## Na2Ir3Pt3B4 (P6/mmm)
DFT-r2SCAN results
cell volume: 160.4 Å³
number of formula units Z: 1

## CoFe₂Ni (P4mm)
MEAM (force field) results
cell volume: 45.79 Å³
number of formula units Z: 1

## δ-vanadium(III) nitride
GFN1-xTB (tight binding) results
remark: doubtful: the cell's symmetry or starting geometry may have kept it from a lower structure
cell volume V (8 atoms): 66.43 Å³

## Sb₆Te₅Se (P3m1)
PBE+D4 results
unit cell volume (12 atoms): 363.6 Å³

## Zr₂IrAu₂Zn (Amm2)
DFT (LDA) results
unit cell volume (12 atoms): 204.6 Å³

## half-Heusler HfPdSn
HSEsol results
unit-cell volume (12 atoms): 246.0 Å³
volume per atom: 20.50 Å³

## NiRhAl₂ (P4/mmm)
DFT (LDA) results
unit-cell volume: 48.66 Å³
number of formula units Z: 1

## AlB2-type niobium diboride
optB86b-vdW results
cell volume V: 27.70 Å³
number of atoms in the cell: 3

## Ga₄NP₃ (P3m1)
PET-OMAD-S (machine-learned potential) results
conventional cell volume: 142.4 Å³
number of atoms in the cell: 8

## Sc₂ZnAl₂ (P4/mbm)
PET-OMat-S (machine-learned potential) results
volume of the unit cell (Z = 2): 193.3 Å³

## ordered Cu₃VS₂Te₀.₅Se₁.₅ (Cm)
DFT-r2SCAN results
unit-cell volume: 672.6 Å³
number of atoms in the cell: 32

## HgSnSe (Cmcm)
r2SCAN+rVV10 results
unit-cell volume (Z = 4): 327.1 Å³
volume per atom: 27.26 Å³

## BaAl₂Te₄ (I422)
DFT-PBEsol results
cell volume V: 475.8 Å³
number of formula units Z: 2

## K₂SrZn₂Se₃S (P1)
DFT-r2SCAN results
unit cell volume (Z = 1): 254.1 Å³
volume per atom: 28.23 Å³

## In₂CO (R-3m)
DFT-HSE06 results
unit cell volume (hexagonal axes): 351.4 Å³
number of atoms in the cell: 24
volume per atom: 14.64 Å³

## Li₂CeAs₂ (P-3m1)
DFT-r2SCAN results
cell volume (Z = 1): 107.8 Å³